Computed values

PtAl5 (space group P-3m1)
functional: SCAN
density of states within about 0.2 eV of the Fermi energy: 0.376 states/eV per atom

Sr$_{3}$AlN$_{3}$ (space group P6$_{3}$/m), (0001) surface plane
functional: r2SCAN meta-GGA
surface ionisation energy: 3.41 eV